| crystal | symmetry | case | expt. | method | remark | result |
|---|---|---|---|---|---|---|
| InSiSe3 | P-31m | - | - | r2SCAN+rVV10 | - | mean phonon frequency ⟨ω⟩ for In atoms 106 1/cm; mean phonon frequency ⟨ω⟩ for Si atoms 372 1/cm; mean phonon frequency ⟨ω⟩ for Se atoms 144 1/cm |
| Ti3IrGa2 | P4/mmm, No. 123 | - | - | r²SCAN | - | magnetic moment 0.02 Bohr magnetons per atom |
| Li4MnNb2WO12 | P1 | - | - | HSE | - | calculated electronic band gap Eg with SOC included 3.20 eV |
| Mg2ZnN2 | C2/m | at 300 K | - | r²SCAN | - | intragrain lattice thermal conductivity along a for a grain size of 100 nm 4.1 W/m·K; b-axis lattice thermal conductivity of a single 100 nm grain 5.4 W/m·K; lattice thermal conductivity κL of an individual 100 nm crystallite along the c axis 4.2 W/m·K |
| Zr2N2S | P63/mmc | - | - | r2SCAN+rVV10 | - | density ρ 5.56 g/cm³; energy above the lowest-energy combination of other phases -187 meV/atom; E_coh per atom 6.97 eV per atom |
| ThOsSb3 | Pbcm | - | - | r²SCAN | - | formation energy per atom -0.49 eV per atom |
| BaAu2Zn3 | C2/m, No. 12 | - | - | r²SCAN | - | hyperbolic window width 0.00 eV; average interband contribution to Im(ε) in the 800–2500 nm range 49 |
| a-B0.301C0.699:H (7 at.% H, 1.862 g/cm3) | - | - | - | r2SCAN+rVV10 | a learned potential made the glass | Cahill-Pohl lower limit to the thermal conductivity at 300 K 1.7 W/m·K; high-temperature minimum thermal conductivity (Cahill model) 2.7 W/m·K; longitudinal sound velocity 10.4 km/s; transverse sound speed cT 6.05 km/s |
| AgGaTeSe | Cc | N on Se's site, in the growth that favours it most | - | r2SCAN+rVV10 with HSE06 band edges | - | formation energy E_f of the defect with charge 0 for a Fermi level at the top of the valence band 2.91 eV; formation energy E_f of the defect with charge -1 for a Fermi level at the top of the valence band 2.94 eV |
| YPdAs2 | P4/nmm, No. 129 | - | - | r²SCAN | - | imaginary part of the interband dielectric function at 0.5 eV 118; imaginary part of the interband dielectric function at 0.75 eV 65; imaginary part of the interband dielectric function at 1 eV 46; imaginary part of the interband dielectric function at 1.25 eV 24; imaginary part of the interband dielectric function at 1.5 eV 8.5; imaginary part of the interband dielectric function at 2 eV 7.2 |
| Ge2ON2 | Cmc21 | S on N's site, in equilibrium with the phases into which the crystal would decompose | - | r2SCAN with HSE06 band edges | - | defect formation energy at mid-gap 1.38 eV |
| HfPtCu | Cmcm | - | - | r²SCAN | - | electric field gradient (EFG) Vzz at copper nuclei 6.41 ×10²¹ V/m²; (Vxx − Vyy)/Vzz at the Cu site 0.14 |
| NaVSi2O6 | C2/c | - | - | r²SCAN | - | G (polycrystalline average) 74.9 GPa; aggregate Young's modulus 187 GPa; Poisson's ratio of a randomly oriented polycrystal 0.251; elastic constant C11 229 GPa; elastic constant C12 93.3 GPa; elastic constant C13 55.3 GPa |
| C8H21Cl2NOPdS2 | P-1, No. 2 | - | - | r2SCAN+rVV10 | - | cell volume per atom 9.8 Å³ per atom |
| Nb3Pd2 | I4/mmm | - | Nb0.6Pd0.4 (alloy, α-Mn type, I-43m): density = 10.2 g/cm³ | r²SCAN | elastically unstable | density ρ 9.88 g/cm³ |
| Cs3Mo4O4(PO4)3 | P1, No. 1 | - | - | r2SCAN+U | - | P–O nearest-neighbor distance 1.53 Å; Mo–O nearest-neighbor distance 1.97 Å; Cs–O nearest-neighbor distance 3.24 Å |
| Hf4AuGeC2 | P-6m2, No. 187 | - | - | PET-OMAD-S (machine-learned potential) | - | bulk elastic modulus 155 GPa |
| UPu2S6 | Immm, No. 71 | - | - | HSE | - | calculated Eg^dir 0.50 eV |
| BaIn2Sn2 | I4/mmm | - | - | r²SCAN | - | formation energy per atom -0.41 eV per atom |
| Ru3Al2Si4 | Cmcm, No. 63 | - | - | PBEsol+DMFT at 600 K with a fixed double counting, paramagnetic | - | DMFT bandgap Eg in the PM phase 0.0 eV; DMFT quasiparticle mass enhancement m*/mb 1.07; DMFT Sommerfeld coefficient per mole of formula units 5.3 mJ/(mol K²); instantaneous local moment from dynamical mean-field theory 1.413 Bohr magnetons; long-lived local magnetic moment (DMFT) 0.00 Bohr magnetons |
| ordered NaAlS1.5Te0.5 | C2, No. 5 | - | - | GGA-PBEsol | without LO-TO splitting | maximum zone-center phonon frequency (no LO-TO splitting) 439 1/cm |
| ordered Hf0.5Zr0.5Ru | P4/mmm, No. 123 | - | - | r²SCAN | - | hafnium 5d density of states at the Fermi energy per eV per hafnium atom 0.19; zirconium 4d density of states at the Fermi energy per eV per zirconium atom 0.21; ruthenium 4d density of states at the Fermi energy per eV per ruthenium atom 0.13 |
| La3Ga4Si6 | P-3m1 | - | - | r²SCAN | - | modulus of elasticity in shear 25.2 GPa; modulus of elasticity 67.9 GPa; Poisson ratio (ν) 0.35; density ρ 5.08 g/cm³; bulk modulus (K) 74.7 GPa; AU 2.4 |
| Al2SiTe | I-42d, No. 122 | Si_Te center | - | the study of a defect (r2SCAN, against HSE06's band edges) | - | E_form (mid-gap Fermi level, growth conditions favoring the defect) 1.48 eV |
| Ba2Nb2TeO10 | Pbca | - | - | r²SCAN | - | 11 component of the elastic stiffness tensor in Voigt notation 176 GPa; 12 component of the elastic stiffness tensor in Voigt notation 50.5 GPa; 13 component of the elastic stiffness tensor in Voigt notation 57.7 GPa; 22 component of the elastic stiffness tensor in Voigt notation 115 GPa; 23 component of the elastic stiffness tensor in Voigt notation 49.7 GPa; 33 component of the elastic stiffness tensor in Voigt notation 145 GPa |
| YAl7N8 | Cm, No. 8 | - | - | r²SCAN | - | m*_DOS (electrons) 0.30 m_0; NC (300 K) 4.1e+18 cm⁻³; energy separation to the next conduction band 1.04 eV; hole effective mass mp* 6.3 m_0; hole density-of-states effective mass 8.6 m_0; effective density of states in the valence band at 300 K 6.4e+20 cm⁻³ |
| Ti3TlC | Pm-3m, No. 221 | - | - | r²SCAN | - | unscreened Drude plasma energy 2.35 eV; energy of the lowest plasmon mode 9.54 eV; fraction of incident sunlight absorbed by an opaque specimen 50 %; T_lum (film thickness 10 nm) 19 %; average interband contribution to Im(ε) in the 800–2500 nm range 23 |
| MoFeP | P-62m | - | - | r²SCAN | - | density of states at the Fermi level 0.73 per eV per atom |
| Pd9Ga2Te | P4/mmm | - | - | r²SCAN | - | R(450 nm) 63 %; R(550 nm) 64 %; R(633 nm) 64 %; R(650 nm) 64 % |
| (101)-oriented Cs2In7Sb surface | P-4m2, No. 115 | - | - | r2SCAN+rVV10 | - | specific surface energy 0.51 J/m2 |
| Pb/GaAs(100) | - | - | - | r²SCAN | - | interface energy E_int 0.59 J/m2 |
| Tl2SrMgF6 | C2/m, No. 12 | - | - | r²SCAN | - | cell volume per atom 16.5 Å³ per atom |